DFT results

Formula	Space group	Functional	Result
trigonal Au1 In1 Ni1 Sn1	P3m1, #156	DFT-PBEsol	cell volume (4 atoms) 76.82 Å³; volume per atom 19.21 Å³
orthorhombic Al1 N1 O1 Zn1	Pca21, #29	DFT-r2SCAN	cell volume (16 atoms) 176.5 Å³